Computed values

a search for surface states (r2SCAN) predicts that wurtzite InP in P6_3mc (remark: may differ on a face or cut of like energy) has a calculated surface Eg with a semi-local functional of 1.10 eV.